Calculated properties

| crystal | space group | functional | remark | result |
|---|---|---|---|---|
| cubic PtBe$_{5}$ | No. 216 | r2SCAN+SOC | The undoped crystal's own electrons and holes change the coefficient by 10 μV/K or more up to 10¹⁹ per cm³ at 300 K, up to 10²⁰ at 600 K and up to 10²⁰ at 900 K, and the second set's often at heavier doping and lower temperature too. Those values hang on the gap, and on giving electrons and holes the same relaxation time. HSE06 gives these bands a gap of 0.31 eV | carrier concentration n = p in the undoped material at 300 K 4.8e+18 cm⁻³; carrier concentration n = p in the undoped material at 600 K 4.5e+19 cm⁻³; carrier concentration n = p in the undoped material at 900 K 1.3e+20 cm⁻³ |
| NbO2 | P21/c | HSE06+SOC | - | carrier concentration n = p in the undoped material at 600 K 2.8e+15 cm⁻³; carrier concentration n = p in the undoped material at 900 K 2.7e+17 cm⁻³ |
| orthorhombic TiS$_{5}$ | No. 63 | HSE06+SOC | - | carrier concentration n = p in the undoped material at 300 K 2.2e+18 cm⁻³; carrier concentration n = p in the undoped material at 600 K 1e+19 cm⁻³; carrier concentration n = p in the undoped material at 900 K 2.3e+19 cm⁻³ |
| Tl2SiSe3 | P-1 | r2SCAN+SOC | - | carrier concentration n = p in the undoped material at 900 K 7.4e+15 cm⁻³ |